First-principles data

crystal & space group & method & remark & result \\
\hline
tetragonal Fe5Pt4Pd & P4/mmm, no. 123 & EAM (force field) & - & volume of the conventional unit cell 129.3 Å³; number of formula units Z 1 \\
hexagonal Zr6Ga2Al & P-62m, no. 189 & r2SCAN-L & - & volume of the conventional unit cell (Z = 1) 187.8 Å³; volume per atom 20.86 Å³ \\
monoclinic Sr3PtTe4 & P21/m, no. 11 & DFT-r2SCAN & - & volume of the conventional unit cell 570.4 Å³; number of formula units Z 2 \\
tetragonal CoNiCu3 & I4mm, no. 107 & EAM (force field) & - & volume of the conventional unit cell 115.2 Å³; number of formula units Z 2; volume per atom 11.52 Å³ \\
ScNi6AsP3 & P-6m2 & PET-OMAD-S (machine-learned potential) & - & volume of the conventional unit cell (Z = 1) 132.7 Å³; volume per atom 12.07 Å³ \\
trigonal Fe3Br5F & P31m, no. 157 & r2SCAN+U+rVV10 & - & volume of the conventional unit cell (9 atoms) 219.4 Å³ \\
orthorhombic ScHf & Pmma, no. 51 & DFT-r2SCAN & - & volume of the conventional unit cell 92.44 Å³; number of atoms in the cell 4; volume per atom 23.11 Å³ \\
orthorhombic TiP2S6 & Fdd2, no. 43 & r2SCAN+rVV10 & - & volume of the conventional unit cell 1784 Å³; number of atoms in the cell 72; volume per atom 24.78 Å³ \\
Sr3Sb2Te2S4 & R-3m & DFT-r2SCAN & - & volume of the conventional unit cell (hexagonal axes) 970.2 Å³; number of atoms in the cell 33; volume per atom 29.40 Å³ \\
orthorhombic NbW2ReS8 & Pmm2, no. 25 & r2SCAN+D3(BJ) & - & volume of the conventional unit cell (12 atoms) 215.5 Å³; volume per atom 17.96 Å³ \\
TaRuFeAl & F-43m & r2SCAN+rVV10 & - & volume of the conventional unit cell 217.0 Å³; number of formula units Z 4 \\
monoclinic Hg2OBr & C2/c, no. 15 & r2SCAN+D4 & - & volume of the conventional unit cell (Z = 8) 688.3 Å³ \\
orthorhombic BaMg2S3 & Immm, no. 71 & DFT-PBEsol & - & volume of the conventional unit cell 270.5 Å³; number of formula units Z 2 \\
triclinic Sc3ZnAl7Ge & P-1, no. 2 & DFT-r2SCAN & - & volume of the conventional unit cell 202.4 Å³; number of atoms in the cell 12 \\
orthorhombic K3Cu3P2 & Cmcm, no. 63 & r2SCAN+rVV10 & - & volume of the conventional unit cell 736.6 Å³; number of atoms in the cell 32 \\
orthorhombic KSrCl3 & Pnma, no. 62 & r2SCAN+rVV10 & - & volume of the conventional unit cell (20 atoms) 617.0 Å³ \\
MgZn2Te3 & Imm2 & DFT-PBEsol & - & volume of the conventional unit cell (12 atoms) 356.0 Å³ \\
cubic LiHfRhGe & F-43m, no. 216 & DFT-PBEsol & - & volume of the conventional unit cell 232.8 Å³; number of formula units Z 4 \\
cubic Ba2ZrTiO6 & Fm-3m, no. 225 & SCAN & - & volume of the conventional unit cell 548.8 Å³; number of formula units Z 4; volume per atom 13.72 Å³ \\
tetragonal TaCu5 & P4/mmm, no. 123 & MACE-MPA-0 (machine-learned potential) & - & volume of the conventional unit cell 78.15 Å³; number of formula units Z 1 \\
orthorhombic Ag2InAlTe4 & Pmn21, no. 31 & DFT-r2SCAN & - & volume of the conventional unit cell 517.6 Å³; number of formula units Z 2; volume per atom 32.35 Å³ \\
Nb3N4 & C2/m & DFT-r2SCAN & - & volume of the conventional unit cell 163.4 Å³; number of atoms in the cell 14; volume per atom 11.67 Å³ \\
monoclinic SnHf2SiO8 & P2/m, no. 10 & DFT-r2SCAN & - & volume of the conventional unit cell 135.0 Å³; number of atoms in the cell 12 \\
GaWN2 & P63/mmc & DFT-PBEsol & - & volume of the conventional unit cell 84.41 Å³; number of atoms in the cell 8 \\
Sr4Ru2CoNiSi4 & P1 & DFT-PBEsol & - & volume of the conventional unit cell (Z = 2) 549.0 Å³ \\
monoclinic Y2In3BN6 & Cm, no. 8 & PET-MAD-S 1.6 (machine-learned potential) & - & volume of the conventional unit cell 349.9 Å³; number of formula units Z 2 \\
In2AlSbAs2 & P3m1 & PET-OMAD-S (machine-learned potential) & - & volume of the conventional unit cell (6 atoms) 169.9 Å³; volume per atom 28.32 Å³ \\
cubic RhRuZn2 & Fm-3m, no. 225 & DFT-PBEsol & - & volume of the conventional unit cell (Z = 4) 211.8 Å³; volume per atom 13.24 Å³ \\
monoclinic CsAgAlF6 & C2, no. 5 & SevenNet-l3i5 (machine-learned potential) & doubtful & volume of the conventional unit cell (Z = 2) 348.8 Å³; volume per atom 19.38 Å³ \\
tetragonal RhCo & I41/amd, no. 141 & PET-OMat-S (machine-learned potential) & - & volume of the conventional unit cell 98.67 Å³; number of formula units Z 4 \\
orthorhombic BaRu2P2 & Fmmm, no. 69 & DFT-r2SCAN & - & volume of the conventional unit cell 398.7 Å³; number of formula units Z 4 \\
orthorhombic Mg4Sc4CoNi & Cmmm, no. 65 & DFT-r2SCAN & doubtful & volume of the conventional unit cell (20 atoms) 404.3 Å³ \\